* Nb₄Si₅V₂ (space group No. 72): r2SCAN work of adhesion Wad on Cu(001) (r2SCAN) 3.02 J/m^2, adhesion-to-cohesion ratio for contact with copper (001) at the r²SCAN level 0.865